Hg₂STe (No. 160)
functional: GGA-PBEsol
cell volume (hexagonal axes): 357.5 Å³
number of formula units Z: 3

GaPd₂Zr (No. 194)
functional: r²SCAN
volume of the conventional unit cell: 136.6 Å³
number of atoms in the cell: 8

GaGeSe (No. 12)
functional: rVV10
volume of the conventional unit cell: 305.1 Å³
number of atoms in the cell: 12
volume per atom: 25.43 Å³

TiSi (No. 225)
functional: GGA-PBEsol
unit cell volume: 127.8 Å³
number of formula units Z: 4